Ti2Fe4AlSb (space group P4/mmm, #123) was studied in DFT (r2SCAN), where its net moment equals 0.00 μB/formula unit. Pb3Ni2O5 (space group Cmmm, #65) was studied in DFT (PBEsol) (remark: another spin order may be lower), where its net moment equals 0.60 μB/formula unit. Within DFT (r2SCAN), Mn3Ni2PdAs3 (space group Imm2, #44) is found to have a net moment of 12.19 μB/formula unit. Ca5Cu2O4Cl6 (space group I4/mmm, #139) was studied in r2SCAN+rVV10, where its net moment equals 0.00 μB/formula unit. Within DFT (r2SCAN), TiNb2Cu (space group R-3m, #166) (remark: the magnetic order is undecided) is found to have a net moment of 0.25 μB/formula unit. Within DFT (PBEsol), LiFeHf2O6 (space group Amm2, #38) (remark: not the ground state) is found to have a net moment of 5.0 μB/formula unit. EuGa2Se4 (space group Fddd) was studied in PBE+D3, where its net moment equals 0.00 μB/formula unit. TiAl3-type VPt3 was studied in r2SCAN0, where its net moment equals 1.25 μB/formula unit. Within DFT (r2SCAN), Hg2P2Se6 (space group C2/c, #15) is found to have a net moment of 0.00 μB/formula unit. Ni2CrO5 (space group I41/amd, #141) was studied in r2SCAN+U, where its net moment equals 0.00 μB/formula unit. Within r2SCAN+rVV10, Cr2S3 (space group Immm, #71) is found to have a net moment of 0.00 μB/formula unit. Within r2SCAN+rVV10, RbAuCl4 (space group C2/c, #15) is found to have a net moment of 0.00 μB/formula unit.